Within r2SCAN, Ti4InSbN2 (space group P-6m2) is found to have an energy above hull (E_hull) of 85 meV atom⁻¹, a cohesive energy E_c of 5.31 eV per atom, a DOS at E_F of 0.77 per eV per atom, an unenhanced Sommerfeld coefficient γ of 14.56 mJ/(mol K²), a calculated density of 6.52 g/cm3 and a formation enthalpy with spin-orbit coupling of -1.156 eV per atom.

CuGa3As2Se2 (space group P-4m2, tetragonal) was studied in r2SCAN, where its isochoric heat capacity C_V at T = 50 K equals 60.0 J/(mol K), its isochoric heat capacity C_V at T = 100 K equals 124.8 J/(mol K), its isochoric heat capacity C_V at T = 200 K equals 173.6 J/(mol K), its isochoric heat capacity C_V at T = 298 K equals 187.2 J/(mol K), its isochoric heat capacity C_V at T = 600 K equals 196.0 J/(mol K) and its isochoric heat capacity C_V at T = 1000 K equals 198.4 J/(mol K).